DFT results

formula  symmetry  theory  average linear CTE at 300 K (r2SCAN) [ppm/K]  r2SCAN average linear TEC in the range 300–1000 K [ppm/K]  r2SCAN Grüneisen parameter γ at 300 K  isochoric temperature derivative of pressure at 300 K from r2SCAN [MPa/K]
InAl4N5  Cmc21  r²SCAN+rVV10, quasi-harmonic to first order  3.1  4.9  0.77  1.81